Task: estimate the DFT-PBEsol result for BNbO4 in F-43m, no. 216.
Answer: unit cell volume (Z = 4) 437.5 Å³ and volume per atom 18.23 Å³

Q: What does PBE+D3(BJ) give for Sc2SSeTe in R3m, no. 160?
A: The volume of the unit cell (hexagonal axes) is 365.9 Å³ and the number of atoms in the cell is 15.

Task: estimate the DFT-r2SCAN result for Li3B7O12 in P-1, no. 2.
Answer: cell volume (44 atoms) 412.3 Å³

Task: estimate the DFT-r2SCAN result for Sr3Bi2Fe2O9 in Imm2, no. 44.
Answer: unit-cell volume (Z = 2) 482.6 Å³ and volume per atom 15.08 Å³

Q: What does SevenNet-l3i5 (machine-learned potential) give for Ca2Ta3NbRu6 in I4mm, no. 107?
A: The unit-cell volume (24 atoms) is 417.6 Å³.

Q: What does DFT-r2SCAN give for Mn2FeCoP2 in Pmc2_1, no. 26?
A: The unit cell volume is 140.2 Å³ and the number of atoms in the cell is 12.

Task: estimate the DFT-PBEsol result for TiMo2Ru3 in P-6m2, no. 187.
Answer: volume of the conventional unit cell (Z = 1) 86.07 Å³ and volume per atom 14.35 Å³

Q: What does MACE-MPA-0 (machine-learned potential) give for CeYNi6B4 in P6/mmm, no. 191?
A: The volume of the conventional unit cell (Z = 1) is 137.3 Å³ and the volume per atom is 11.45 Å³.

Task: estimate the DFT-r2SCAN result for Ti5ON4 in Immm, no. 71.
Answer: volume of the conventional unit cell (20 atoms) 190.6 Å³ and volume per atom 9.530 Å³

Q: What does r2SCAN+rVV10 give for phenyl cyanide (C7H5N) in C2/c, no. 15?
A: The volume of the conventional unit cell is 515.8 Å³ and the number of atoms in the cell is 52.

Task: estimate the r2SCAN+rVV10 result for SrMgSi in Pnma, no. 62.
Answer: unit cell volume (Z = 4) 301.6 Å³

Q: What does DFT-r2SCAN give for YPd4Cu3 in P4/mmm, no. 123?
A: The unit cell volume is 119.7 Å³, the number of atoms in the cell is 8 and the volume per atom is 14.96 Å³.

Q: What does DFT-PBEsol give for NbLi in Pm-3m, no. 221?
A: The volume of the conventional unit cell is 29.55 Å³, the number of atoms in the cell is 2 and the volume per atom is 14.77 Å³.

Task: estimate the DFT-PBEsol result for rock-salt TaC in Fm-3m.
Answer: conventional cell volume 87.74 Å³ and number of atoms in the cell 8

Task: estimate the revPBE result for barium manganese arsenide (BaMn2As2) in I4/mmm, no. 139.
Answer: volume of the conventional unit cell 232.6 Å³, number of formula units Z 2 and volume per atom 23.26 Å³

Task: estimate the SevenNet-0 (machine-learned potential) result for VWAsP in Pmn2_1, no. 31.
Answer: unit cell volume (Z = 2) 122.9 Å³ and volume per atom 15.36 Å³

Task: estimate the DFT-r2SCAN result for Ba5SrAg2 in Immm, no. 71.
Answer: unit cell volume 823.2 Å³ and number of formula units Z 2

Task: estimate the DFT-PBEsol result for K2N2Cl in C2/m, no. 12.
Answer: cell volume V (10 atoms) 229.9 Å³

Q: What does r2SCAN+D3(BJ) give for beta-plumbous oxide?
A: The cell volume V is 155.1 Å³ and the number of atoms in the cell is 8.

Task: estimate the DFT-r2SCAN result for NaMnTe2 in P-3m1, no. 164.
Answer: unit cell volume 108.6 Å³ and number of formula units Z 1

Q: What does DFT-r2SCAN give for yttrium orthoscandate (YScO3) in Pnma, no. 62?
A: The cell volume V (20 atoms) is 245.0 Å³.

Q: What does DFT (LDA) give for Cu2B2STe3 in C2, no. 5?
A: The unit cell volume is 301.6 Å³ and the number of atoms in the cell is 16.

Task: estimate the rVV10 result for PtAsO2F6 in Cmmm, no. 65.
Answer: cell volume 269.4 Å³, number of formula units Z 2 and volume per atom 13.47 Å³

Task: estimate the DFT-HSE06 result for BeZn2OTe2 in P6_3mc, no. 186.
Answer: unit cell volume (12 atoms) 254.7 Å³ and volume per atom 21.22 Å³

Q: What does SevenNet-l3i5 (machine-learned potential) give for Ca2CdNiO6 in P4/mmm?
A: The cell volume V is 126.8 Å³, the number of atoms in the cell is 10 and the volume per atom is 12.68 Å³.

Task: estimate the DFT-r2SCAN result for Hf2TaN3 in P-3m1, no. 164.
Answer: cell volume (6 atoms) 67.44 Å³

Q: What does DFT-HSE06 give for RbKSr2Bi2 in P4mm?
A: The conventional cell volume is 284.1 Å³ and the number of formula units Z is 1.

Task: estimate the rev-vdW-DF2 result for rock-salt zinc monoselenide.
Answer: conventional cell volume 152.3 Å³, number of atoms in the cell 8 and volume per atom 19.04 Å³

Task: estimate the PET-OMat-S (machine-learned potential) result for GaIn6N2As5 in R3m, no. 160.
Answer: volume of the conventional unit cell (hexagonal axes) 1035 Å³ and number of atoms in the cell 42

Q: What does PET-OMAD-S (machine-learned potential) give for HfWO5 in Pmn21?
A: The unit cell volume (14 atoms) is 197.5 Å³.

Task: estimate the DFT-PBEsol result for B2 rhodium aluminide in Pm-3m, no. 221.
Answer: unit cell volume (Z = 1) 26.26 Å³

Q: What does PET-MAD-S 1.6 (machine-learned potential) give for ordered Hf0.5Zr0.5Pd2 in Cmmm, no. 65?
A: The cell volume (12 atoms) is 203.4 Å³.